DFT results

Y(SeO4)Cl [C2/m]; r2SCAN; energy above the ground-state hull 0.0 meV atom⁻¹; atomization energy per atom 4.67 eV atom⁻¹; mass per unit volume 3.97 g/cc
ZnIn2Se2S2 [P1], V_Se, site 1a: 0.92 0.86 0.27; r2SCAN+rVV10 with HSE06 band edges; E_ZPL (electron capture, initial charge +2) 1.27 eV; lattice relaxation energy for electron capture by the +2 charge state 1.24 eV; mean energy of the phonons coupled to electron capture by a center of charge +2 12 meV; lower bound on the electron–phonon coupling strength (Huang–Rhys S) for electron capture at defect charge +2 104.9; configuration-coordinate crossing-point barrier for electron capture by the +2 charge state 0.00 eV